DFT-PBEsol predicts that WRu3 intermetallic (Pm-3m) has a cell volume (4 atoms) of 55.66 Å³. DFT-PBEsol predicts that zirconium nickel germanide (ZrNiGe4) (P4/mmm) has a cell volume V (6 atoms) of 104.6 Å³. DFT-r2SCAN predicts that Na2Cu2B12O21 (C2/c) has a volume of the conventional unit cell (Z = 4) of 1560 Å³ and a volume per atom of 10.54 Å³. r²SCAN+rVV10 predicts that yttrium iron telluride (Y6FeTe2) (P-62m) has a volume of the unit cell of 242.5 Å³, a number of atoms in the cell of 9 and a volume per atom of 26.95 Å³.